DFT results

Crystal & Space group & Theory & Result \\
\hline
Nb4B2SnO & P-6m2, no. 187 & MACE-MPA-0 (machine-learned potential) & unit cell volume 112.2 Å³; number of atoms in the cell 8; volume per atom 14.03 Å³ \\
AlY5Se4 & I4/m, no. 87 & r²SCAN & unit cell volume 495.6 Å³; number of formula units Z 2; volume per atom 24.78 Å³ \\
In4BiSb3 & P-43m & MACE-MPA-0 (machine-learned potential) & unit cell volume 295.1 Å³; number of atoms in the cell 8; volume per atom 36.89 Å³ \\
PbSi2CGe2 & Imm2 & BEEF-vdW & unit cell volume 271.0 Å³; number of atoms in the cell 12 \\
palladium aluminate (PdAl2O4) & C2/m, no. 12 & r²SCAN & unit cell volume 1425 Å³; number of atoms in the cell 140; volume per atom 10.18 Å³ \\
MnLi6O4 & P-42m, no. 111 & r2SCAN+U & unit cell volume 101.6 Å³; number of atoms in the cell 11 \\
Pt5CrGe6 & P2_1/m, no. 11 & r²SCAN & unit cell volume (24 atoms) 390.5 Å³; volume per atom 16.27 Å³ \\
NiCs2F5 & P4/mmm, no. 123 & HSE & unit cell volume (8 atoms) 171.6 Å³ \\
6H-cadmium iodide & P3m1, no. 156 & DFT-LDA & unit cell volume (Z = 3) 303.0 Å³ \\
ZrPb6Te8 & Fm-3m, no. 225 & r2SCAN+rVV10 & unit cell volume 2124 Å³; number of atoms in the cell 60; volume per atom 35.40 Å³ \\
GeSn5N8 & R-3m, no. 166 & GGA-PBEsol & unit cell volume (hexagonal axes) 532.7 Å³; number of formula units Z 3 \\
Ni3CoTe8 & R-3, no. 148 & PET-OMat-S (machine-learned potential) & unit cell volume (hexagonal axes, 36 atoms) 777.6 Å³ \\
Fe7O8 & R3m, no. 160 & r²SCAN & unit cell volume (hexagonal axes, 45 atoms) 450.0 Å³; volume per atom 10.00 Å³ \\
Ga3As2Sb & I-4m2, no. 119 & PBE+D3 & unit cell volume (Z = 2) 302.6 Å³; volume per atom 25.22 Å³ \\
gallium arsenide (GaAs) & - & GFN1-xTB (tight binding) & unit cell volume (8 atoms) 192.7 Å³ \\
MoNbAs2 & Pmm2, no. 25 & GGA-PBEsol & unit cell volume (4 atoms) 65.84 Å³; volume per atom 16.46 Å³ \\
ZnMgO2 & Pna2_1, no. 33 & DFT-LDA & unit cell volume 186.3 Å³; number of formula units Z 4; volume per atom 11.65 Å³ \\
Al2Ga2N3P & Cm, no. 8 & GGA-PBEsol & unit cell volume 207.4 Å³; number of atoms in the cell 16 \\
Ru2Fe4ZrSc2Sb3 & I4/mmm, no. 139 & GGA-PBEsol & unit cell volume 355.0 Å³; number of formula units Z 2 \\
ZrB6 & Pm-3m & r²SCAN & unit cell volume 67.06 Å³; number of formula units Z 1 \\
Cd2GeO4 & I-42m & HSE & unit cell volume 229.5 Å³; number of atoms in the cell 14 \\
GeSiO4 & P21212 & MACE-MPA-0 (machine-learned potential) & unit cell volume 104.3 Å³; number of formula units Z 2; volume per atom 8.688 Å³ \\
Ga3BN2As2 & Pm, no. 6 & MACE-MPA-0 (machine-learned potential) & unit cell volume 120.2 Å³; number of formula units Z 1 \\
graphite (carbon) & P6_3/mmc, no. 194 & r2SCAN+rVV10 & unit cell volume 34.63 Å³; number of atoms in the cell 4; volume per atom 8.657 Å³ \\
Ru4Si3Ge3 & C222 & r²SCAN & unit cell volume 581.1 Å³; number of formula units Z 4 \\
InAlGa2Mn2 & Amm2, no. 38 & GGA-PBEsol & unit cell volume 198.7 Å³; number of formula units Z 2 \\
Al3GaTi2Zr2 & P2/m, no. 10 & MACE-MPA-0 (machine-learned potential) & unit cell volume 141.1 Å³; number of formula units Z 1 \\
XeN2O4F2 & P-1, no. 2 & r2SCAN+D3(BJ) & unit cell volume (9 atoms) 141.9 Å³ \\
InScLa2 & P4/mmm, no. 123 & r²SCAN & unit cell volume 117.9 Å³; number of formula units Z 1 \\
AlGa2N3 & I-4m2, no. 119 & GGA-PBE & unit cell volume (Z = 2) 140.0 Å³ \\
SrAgPb & P-62m & r²SCAN & unit cell volume (9 atoms) 254.7 Å³ \\
FeCu & R-3m, no. 166 & MACE-MPA-0 (machine-learned potential) & unit cell volume (hexagonal axes, Z = 3) 71.65 Å³; volume per atom 11.94 Å³ \\